Simulation summary

PtSi(101) grown on LaGaO3(001) by r²SCAN+rVV10 (remark: this method failed a lab check: work of separation) → interfacial work of separation 1.37 J/m²
Pt2Si(100) grown on tetragonal PbTiO3(100) by r²SCAN+rVV10 (remark: this method failed a lab check: work of separation) → interfacial work of separation 1.21 J/m²
hexagonal MoS2(0001) grown on BaI2(100) by r²SCAN+rVV10 → interfacial work of separation 0.198 J/m², shortest film–substrate distance 3.56 Å, interfacial dipole shift -0.0657 eV
YRh2(100) grown on K2MgH4(001) by r²SCAN+rVV10 (remark: this method failed a lab check: work of separation) → interfacial work of separation 0.94 J/m²
BeO(11-20) grown on ZnTe(110) by r²SCAN+rVV10 → interfacial work of separation 0.19 J/m², shortest film–substrate distance 3.17 Å, interfacial dipole shift -0.09 eV
CdSnAs2(110) grown on Cs2TeCl6(110) by r²SCAN+rVV10 → interfacial work of separation 0.218 J/m², shortest film–substrate distance 2.42 Å, interfacial dipole shift 0.408 eV
BaHI(001) grown on hexagonal BN(0001) by r²SCAN+rVV10 → interfacial work of separation 0.23 J/m², shortest film–substrate distance 3.58 Å, interfacial dipole shift 0.19 eV
bcc W(110) grown on SnO(001) by r²SCAN+rVV10 (remark: this method failed a lab check: work of separation) → interfacial work of separation 1.62 J/m²
CuAu(101)/B-terminated aluminium diboride-type ZrB2(0001) interface by r²SCAN+rVV10 → interfacial work of separation 3.39 J/m², effective work of adhesion min(W_sep, 2γ_metal) 2.81 J/m², contact angle θ 0 deg, interface spacing 1.90 Å
F-43m ZnTe(110) on I-42d CuInSe2(110) by r²SCAN+rVV10 → interfacial work of separation 0.97 J/m², shortest cross-interface distance d_min 2.42 Å, potential step due to the interface dipole -0.16 eV
Ba2ZrO4(001) grown on Nd2S3(101) by r²SCAN+rVV10 → interfacial work of separation 0.89 J/m², shortest film–substrate distance 2.19 Å, interfacial dipole shift -1.57 eV
Au(100) grown on Sr3Sn2O7(100) by r²SCAN+rVV10 (remark: this method failed a lab check: work of separation) → interfacial work of separation 0.839 J/m²
YScO3(110) grown on rhombohedral Ga2O3(01-12) by r²SCAN+rVV10 → interfacial work of separation 2.10 J/m², shortest film–substrate distance 1.87 Å, interfacial dipole shift -1.34 eV
Ta2Se(001) grown on Pt2Si(101) by r²SCAN+rVV10 → interfacial work of separation 0.886 J/m², shortest film–substrate distance 2.59 Å, interfacial contact potential -1.19 eV
P63/mmc Cd(0001) on Fd-3m C(111) by r²SCAN+rVV10 (remark: this method failed a lab check: work of separation) → interfacial work of separation 0.731 J/m²
VP(10-10) grown on Nb4O5(100) by r²SCAN+rVV10 → interfacial work of separation 2.95 J/m², shortest film–substrate distance 1.72 Å, interfacial contact potential 0.73 eV
LiI(100) grown on SrP(10-10), lattice match 2 by r²SCAN+rVV10 → interfacial work of separation 0.883 J/m², shortest film–substrate distance 2.35 Å, interfacial dipole shift 0.529 eV
Fe(110) grown on Te(10-10) by r²SCAN+rVV10 (remark: this method failed a lab check: work of separation) → interfacial work of separation 2.31 J/m²
TiSi2(010) (Fddd) grown on InGaZnO4(11-20) by r²SCAN+rVV10 (remark: this method failed a lab check: work of separation) → interfacial work of separation 1.96 J/m²
F-43m BP(110) on P21/c SrNb2O6(010), fit 2 by r²SCAN+rVV10 → interfacial work of separation 1.06 J/m², shortest film–substrate distance 1.43 Å, interfacial dipole shift 1.96 eV
Zr5Si3(0001) grown on AlB2-type YSi2(11-20) by r²SCAN+rVV10 → interfacial work of separation 2.88 J/m², shortest film–substrate distance 2.44 Å, interfacial contact potential -0.885 eV
Pmn21 AgCu2PS4(010) on P-3m1 HfS2(0001) by r²SCAN+rVV10 → interfacial work of separation 0.29 J/m², shortest film–substrate distance 3.42 Å, interfacial dipole shift -0.01 eV
In(101) grown on Ag3AsSe3(11-20) by r²SCAN+rVV10 (remark: this method failed a lab check: work of separation) → interfacial work of separation 0.781 J/m²
Fm-3m NaBr(100) on Pa-3 RuSe2(100) by r²SCAN+rVV10 → interfacial work of separation 0.534 J/m², shortest film–substrate distance 2.88 Å, interfacial dipole shift -0.889 eV
cubic CdS(110) grown on Bi2Sn2O7(110) by r²SCAN+rVV10 → interfacial work of separation 0.61 J/m², shortest film–substrate distance 2.27 Å, interfacial dipole shift 0.42 eV
Cu2GeTe3(010) grown on InGa3N4(010) [wurtzite (11-20)] by r²SCAN+rVV10 (remark: this method failed a lab check: work of separation) → interfacial work of separation 0.83 J/m²
SrSe(100) grown on Cu2CdSnTe4(001) by r²SCAN+rVV10 → interfacial work of separation 0.548 J/m², shortest film–substrate distance 2.41 Å, interfacial dipole shift -0.996 eV
InSe(0001) (P63/mmc) grown on ZrS2(0001) by r²SCAN+rVV10 → interfacial work of separation 0.219 J/m², shortest film–substrate distance 3.40 Å, interfacial dipole shift -0.0713 eV
BaNiF6(11-20) grown on CsN3(110) by r²SCAN+rVV10 → interfacial work of separation 0.389 J/m², shortest film–substrate distance 2.88 Å, interfacial dipole shift 3.51 eV
P63mc CdS(11-20) on Fddd Sc2Te3(001) by r²SCAN+rVV10 → interfacial work of separation 0.410 J/m², shortest film–substrate distance 2.69 Å, interfacial dipole shift -0.0564 eV
Au(100) grown on SnF3(100) by r²SCAN+rVV10 (remark: this method failed a lab check: work of separation) → interfacial work of separation 0.344 J/m²
Pbcn W2C(111) on Pnma TiB(001) by r²SCAN+rVV10 → interfacial work of separation 5.43 J/m², shortest film–substrate distance 1.74 Å, interfacial contact potential 0.88 eV